Ca2Mg2In2N [I41/amd] was studied in DFT (r2SCAN), where its EFG tensor eigenvalue Vzz for Ca equals -7.75 ×10²¹ V/m², its Ca quadrupolar asymmetry parameter ηQ equals 0.08, its magnitude of the Ca quadrupole coupling constant equals 7.64 MHz, its highest Ca NQR frequency equals 1.64 MHz, its EFG tensor eigenvalue Vzz for Mg equals -2.58 ×10²¹ V/m² and its Mg quadrupolar asymmetry parameter ηQ equals 0.14.